First-principles data

## MnPt6Sn intermetallic [P4/mmm, No. 123]
r²SCAN results
DOS at the Fermi level: 0.73 per eV per atom

## Mg3Au4Al2 [C2/m]
r²SCAN results
DOS at the Fermi level: 0.27 per eV per atom

## Sr2Pd3Sn4Ge (strontium palladium tin germanide) [P-4m2, No. 115]
r²SCAN results
DOS at the Fermi level: 0.38 per eV per atom

## Zr2GaC [R-3m]
r²SCAN results
DOS at the Fermi level: 0.31 per eV per atom